Crystal & Symmetry & Case & Method & Remark & Result \\
\hline
rhombohedral BaCaPCl & #160 & - & r²SCAN+rVV10 & - & electron density of states mass 1.2 m_e; effective density of conduction states at 300 K 3.3e+19 per cm³; distance to the next conduction band 2.16 eV; hole mass 3.6 m_e; hole density of states mass 6.3 m_e; effective density of valence states at 300 K 3.9e+20 per cm³ \\
Nd2AlO3N & I4mm & - & r²SCAN shifted to the HSE06 gap & 4f levels left out & theoretical onset above band gap 0.10 eV; onset of direct absorption at 10 per μm 4.75 eV; direct absorption at 589 nm 0.68 per μm; efficiency of an ideal solar cell 0.5 μm thick by direct absorption 17.4 % \\
Ti2SiAs3 & P-4m2 & - & r²SCAN & - & unscreened plasma energy of free electrons 3.51 eV; least unscreened plasma energy over polarisations 1.74 eV; lowest plasmon 19.61 eV; sunlight absorbed by an opaque piece 47 %; daylight through a 10 nm film 14 %; width of hyperbolic range 0.00 eV \\
triclinic SrPS₄ & #2 & - & r²SCAN+rVV10 and r²SCAN & - & hole Frohlich coupling 2.21; hole polaron binding 58 meV; hole polaron mass 1.4 m_e; mean longitudinal polar phonon 25 meV \\
orthorhombic V₄Mn₃Ga & #47 & - & r²SCAN & - & magnetisation 0.11 T; spin polarisation at Fermi level 28 % \\
orthorhombic BaVN₂ & #64 & - & r²SCAN + spin-orbit coupling & The undoped crystal's own electrons and holes change the coefficient by 10 μV/K or more up to 10¹⁸ per cm³ at 300 K, up to 10²⁰ at 600 K and up to 10²¹ at 900 K, and the second set's often at heavier doping and lower temperature too. Those values, of which some even have their sign reversed, hang on the gap, and on giving electrons and holes the same relaxation time. r2SCAN usually makes a gap too narrow & undoped Seebeck coefficient (a, 300 K) -170 μV/K; undoped Seebeck coefficient (a, 600 K) -251 μV/K; undoped Seebeck coefficient (a, 900 K) -264 μV/K; undoped Seebeck coefficient (b, 300 K) 410 μV/K; undoped Seebeck coefficient (b, 600 K) 228 μV/K; undoped Seebeck coefficient (b, 900 K) 128 μV/K \\
trigonal BaPtTeO₆ & #149 & - & r²SCAN & - & electronic permittivity 4.02; ionic permittivity 5.27; refractive index 2.01; birefringence 0.337; reflectance below the gap 0.112; electronic polarisability 16.7 Å³ per formula unit \\
tetragonal AgAuGa₂Se₄ & #82 & uniaxial [100] strain of +2.25%, laterally clamped & GGA-PBEsol & - & theoretical band gap 0.0 eV \\